Computed values

r2SCAN meta-GGA gives trigonal potassium chlorosulfate (space group #164) a CBM effective mass of 1.20 m₀.
PET-OMat-S (machine-learned potential) predicts that NaLi2MoO4 (space group I-42m) (remark: doubtful: it relaxed to a cell whose proportions differ from the given one's by over 8%) has a volume per atom of 13 Å^3/atom.
r²SCAN+rVV10 with HSE06 band edges gives the 2D heterostructure HfSSe/CdI2 a band offset CBM(top layer) − CBM(bottom layer) of -1.224 eV.
r2SCAN meta-GGA gives monoclinic Ag5Cl2F3 (space group #12) a hole effective mass along the b axis of 1.3 m₀, a hole effective mass at 24 degrees from the direction perpendicular to the ab plane of 2.0 m₀ and an effective mass of holes at an angle of 2° to [10−1] of 3.8 m₀.